DFT results

compound, symmetry, case, functional, Ir Mössbauer shift δ (w.r.t. Ir metal) [mm/s]
Y₆IrGe₂, No. 189, 193Ir Mössbauer resonance, r²SCAN, 2.12
Ta₂Ni₉Ir, No. 2, 193Ir Mössbauer resonance, r²SCAN, 1.31
LaIr₂P, No. 180, 193Ir Mössbauer resonance, r²SCAN, 0.51
YIr4Si2, P42/mnm, 193Ir Mössbauer spectrum, r²SCAN, -0.12
Ti4RhIr2, R-3m, 193Ir Mössbauer spectrum, r²SCAN, 2.53
Ni₂IrZn₆, No. 164, 193Ir Mössbauer resonance, r²SCAN, -0.54
Mn2RhIr, I4/mmm, 193Ir Mössbauer spectrum, r²SCAN, 0.92
Ca₂PuIr₂, No. 71, 193Ir Mössbauer resonance, r²SCAN, 1.97
La4IrNSe2, P2/m, 193Ir Mössbauer spectrum, r2SCAN+rVV10, 4.07